With r2SCAN, we obtain for the (100) face of quadruple perovskite Ru₄Cu₃NaO₁₂ a r²SCAN adsorption energy of O of 1.28 eV, an OOH adsorption energy using the regularized-restored SCAN (r²SCAN) functional of 2.80 eV and a difference in adsorption energy (O minus OOH) at the r2SCAN level of -1.52 eV.
Calculations on the (101̄0) face of Zr₃SiC₂ (P6₃/mmc, hexagonal) with r2SCAN yield a r²SCAN adsorption energy of O of -2.158 eV.
With r2SCAN, we obtain for the (001) face of Ag₆HfY (P4mm, tetragonal) (slab: large) a r²SCAN adsorption energy of O of 1.85 eV.